[MS-B86bl] MnNi2As (space group P4/mmm), -2.4% biaxial strain in the (001) plane: computed energy band gap = 0.00 eV
[r2SCAN+U] Li2NiW2O8 (space group P-1), at 600 K: phonon frequency below which 50% of the heat is carried = 68 cm^-1, phonon frequency below which 90% of the heat is carried = 328 cm^-1
[r2SCAN] Y2AlSn (space group P21/m): Vzz(Al) = -1.83 ×10²¹ V/m², ηQ(Al) = 0.63, magnitude of the Al quadrupole coupling constant = 6.49 MHz, Al NQR frequency ν_NQR (highest line) = 1.83 MHz, Vzz(Sn) = -4.50 ×10²¹ V/m², ηQ(Sn) = 0.45
[r2SCAN] Mg4AlB10 (space group P6/mmm): number of electrons in occupied 3p states per Al atom = 1.4, DOS-weighted average of E − EF over occupied Al 3p states = -8.32 eV, number of electrons in occupied 2p states per B atom = 2.9, DOS-weighted average of E − EF over occupied B 2p states = -4.25 eV